Formula, Symmetry, Method, Result
Fe4TeSeO12, "Cmmm, No. 65", PET-OMat-S (machine-learned potential), unit-cell volume 389.9 Å³; number of formula units Z 2; volume per atom 10.83 Å³
Zr2NbFe2, "Immm, No. 71", DFT-r2SCAN, unit-cell volume (Z = 2) 169.2 Å³
ThSnPo, "P4/nmm, No. 129", r²SCAN+rVV10, cell volume V (Z = 2) 185.7 Å³
Mg2TeSe, "Cm, No. 8", r²SCAN+rVV10, cell volume V 471.7 Å³; number of formula units Z 4
V2MoPd, P4/nmm, DFT-r2SCAN, unit cell volume (Z = 2) 114.1 Å³
La6Tl4AlGa, "C2/m, No. 12", DFT-HSE06, cell volume 722.6 Å³; number of formula units Z 2
TiNbIn, P63/mmc, DFT-r2SCAN, unit cell volume (6 atoms) 110.7 Å³
SnIBr, P4/nmm, DFT-PBE, volume of the conventional unit cell 220.0 Å³; number of formula units Z 2